Calculated properties

At the r2SCAN+D3(BJ) level, a sheet of ZrBrCl [R3m] (2 layers) shows an effective mass of electrons of 0.87 m_0.
According to r2SCAN, Ba3SrCa2W2O12 [P1] has an effective mass of electrons of 0.97 m_0.
According to r2SCAN+rVV10, Ge2SeTe [Pmn21] (+2.4% biaxial strain in the (010) plane) has an effective mass of electrons of 0.25 m_0.
According to r2SCAN+U, BaPbNiF6 [P3] has an effective mass of electrons of 5.70 m_0.